| Crystal | Symmetry | Case | Functional | Remark | Result |
|---|---|---|---|---|---|
| LiLu(CN2)2 | Pbcn | - | r2SCAN with spin–orbit coupling | - | r2SCAN+SOC band gap 3.99 eV |
| Pd5BiTe | P4/mmm | - | r2SCAN | - | formation energy -0.24 eV/atom |
| Ba2LaNbO6 | P21/c | point defect V_Ba^{0}, simulation box of 40 atoms | HISS | doubtful | net μ_spin per cell 2 μB |
| LaAsS | Pnma | - | r2SCAN | - | average Bader volume per La atom 20.5 Å³; average Bader volume per As atom 24.9 Å³; average Bader volume per S atom 26.7 Å³ |
| C24H20I2N4O10 | P-1 | - | r2SCAN with spin–orbit coupling | - | valence-band spin splitting 0.00 meV; k-linear spin-splitting coefficient of the valence band 0.00 eV Å; SOC-induced conduction-band spin splitting 0.00 meV; conduction-band spin-splitting coefficient α 0.00 eV Å |
| Fr3AmSb2O6 | P-3m1 | - | r2SCAN | - | O quadrupolar coupling magnitude 5.27 MHz; highest pure quadrupole resonance frequency of oxygen 1.58 MHz |
| Ba2ZnBi3 | Pmm2 | - | r2SCAN+rVV10 | - | free-carrier plasma frequency 2.85 eV; √⟨v_F²⟩ 4.63 ×10⁵ m/s; electrical resistivity times electron MFP 30.5 ×10⁻¹⁶ Ω m²; minimum plasma frequency 1.95 eV; highest plasma frequency ωp in any direction 3.67 eV; resistivity scaling figure of merit ρλ for the best axis 21.4 ×10⁻¹⁶ Ω m² |
| ordered Ta0.5Nb0.5P | Pmm2 | (010) in-plane biaxial strain of +0.75% | PBEsol | - | lowest zone-center optical phonon frequency (negative if imaginary) 82.71 cm⁻¹ |
| Ag2BeSnSe4 | I-4 | point defect V_Sn, at the chemical potential limit most favorable to the defect | r2SCAN+rVV10 with HSE06 band edges | - | formation energy with the Fermi level at midgap 2.28 eV |
| Cs2Ru(NO)(C2O4)Cl3 | P-1 | - | r2SCAN | - | C44 9.3 GPa; C55 8.3 GPa; C66 5.2 GPa; C14 3.5 GPa; C15 1.7 GPa; C16 0.1 GPa |
| MnPd14Sn | P4/mmm | 119Sn Mössbauer spectrum | r2SCAN | - | Sn isomer shift relative to CaSnO3 or SnO2 1.42 mm/s; electric quadrupole splitting at the tin nucleus 0.15 mm/s; main component Vzz of the EFG tensor at Sn -1.87 ×10²¹ V/m²; η of the EFG at Sn 0.00 |
| nickel(II) pyrovanadate | P21/c | - | Boltzmann equation in r2SCAN | without scattering by spins | r2SCAN Boltzmann-transport lattice thermal conductivity anisotropy (highest/lowest direction) at room temperature 1.21; smallest principal value of the lattice thermal conductivity tensor at room temperature from the Boltzmann transport equation with r²SCAN 7.83 W m-1 K-1; mean κ_lat at room temperature obtained by solving the phonon Boltzmann equation with r2SCAN force constants 8.86 W m-1 K-1; r²SCAN κl,avg at room temperature and grain size d = 50 nm 4 W m-1 K-1 |
| Mg4NiPtS8 | C2/m | [100] axis strained by +1.6%, remaining dimensions unchanged | HSE06 | doubtful: the average over energy may be far from the value at the Fermi level itself, and can even change the other way | DOS near EF (about ±0.4 eV) 0.147 states/eV per atom |
| Sc6Co2Sb | Immm | - | r2SCAN | - | average Sc Bader charge 1.13 e; average Co Bader charge -2.34 e; average Sb Bader charge -2.13 e |
| ordered BeSn0.5Ge0.5P2 | I-4 | point defect V_P | r2SCAN with HSE06 band edges | - | (1+/0) donor level above the valence band 0.58 eV; (1+/0) donor level below the conduction band 1.05 eV; (0/1−) acceptor level above the valence band 1.11 eV; (0/1−) acceptor level below the conduction band 0.52 eV |
| BaMn2C2 | I4/mmm | - | PBEsol | without LO-TO splitting | ω_max(Γ) 624 cm⁻¹ |
| Ti4CN3 | R-3m | - | r2SCAN | - | intermediate-to-maximum principal plasma frequency ratio 1; solar absorptance of a flat surface 36 %; visible light transmittance of a film 10 nm thick 61 %; plasmonic figure of merit −ε′/ε″ at 633 nm 0.65; reflectance at 633 nm 46 %; difference in reflectivity between polarization directions at a wavelength of 633 nm 3 points |
| BeSi2Sb2 | I-4 | - | r2SCAN+rVV10 | - | atomic volume 23.4 Å³/atom |
| CuAuCdGeS3Te | P1 | P = 1 GPa | HSE06 | - | atomic volume 22.9 Å³/atom |
| CsMgH3 | R-3m | point defect Na_Mg (site 1 of 2), 8.33% Na substitution | DD-r2SCANH | - | maximum local spin moment 0.042 μB |
| CaCu2S2 | P-3m1 | point defect Tb_Ca, at the chemical potential limit most favorable to the defect | r2SCAN with HSE06 band edges | further charges may be stable | E_f(q = +1, EF = E_VBM) -0.38 eV; E_f(q = -1, EF = E_VBM) 4.95 eV |
| TlZn2F5 | Cmcm | - | r2SCAN | - | valence-band separation Ev1 − Ev2 0.00 eV |
| ZrMnSi(100) surface | Pnma | Zr termination above Mn | r2SCAN | - | surface energy γ 2.46 J/m² |
| spinel CoFe2O4 | Fd-3m | - | Boltzmann equation in r2SCAN+U | - | relative contribution of phonon coherences to the lattice thermal conductivity at room temperature (BTE, r2SCAN+U) 2.52 %; average frequency-normalised phonon broadening at room temperature from r2SCAN+U Boltzmann transport calculations 1.68 % |
| NdRuSi2 | P21/m | - | r2SCAN | - | main component Vzz of the EFG tensor at Ru -3.19 ×10²¹ V/m²; η of the EFG at Ru 0.24; Ru quadrupolar coupling magnitude 35.5 MHz; highest pure quadrupole resonance frequency of ruthenium 10.5 MHz |
| Mg4Ti2O3N3 | P-3m1 | - | r2SCAN, for the best-conducting or the mean polarisation | - | photon energy at which the interband ε2 reaches 1 for the best-conducting or the mean polarization 0.89 eV |
| CaPd12B4 | Im-3 | - | r2SCAN | - | η of the EFG at B 0.00; B quadrupolar coupling magnitude 0.087 MHz; highest pure quadrupole resonance frequency of boron 0.043 MHz |
| zircon dysprosium orthovanadate | - | - | r2SCAN | - | Dy c-axis RMS displacement at 298 K 0.062 Å; rms thermal displacement of Dy atoms normal to the c axis at 298 K 0.070 Å; V c-axis RMS displacement at 298 K 0.058 Å; rms thermal displacement of V atoms normal to the c axis at 298 K 0.069 Å; O c-axis RMS displacement at 298 K 0.085 Å; rms thermal displacement of O atoms normal to the c axis at 298 K 0.099 Å |
| Fr2YCuBr6 | Fm-3m | - | r2SCAN+rVV10 | - | average Fr Bader charge 0.86 e; average Y Bader charge 2.06 e; average Cu Bader charge 0.64 e; average Br Bader charge -0.74 e |
| amorphous Zn54Sn46 oxide | - | - | r2SCAN+rVV10 | a learned potential made the glass; this method failed its lab check; its conductivities tend to be low | Allen–Feldman thermal conductivity κAF at room temperature 0.827 W m-1 K-1; thermal diffusivity (300 K) 0.314 mm²/s |
| ordered Mg0.75Zn0.25O(310) surface | Pm-3m | Mg2O2 termination above MgZnO2, from the bulk band edges | HSE06 | - | VBM depth below vacuum 5.27 eV |
| Sr2CaSn6 | C2/m | - | r2SCAN | - | Ca quadrupolar coupling magnitude 0.680 MHz; highest pure quadrupole resonance frequency of calcium 0.135 MHz |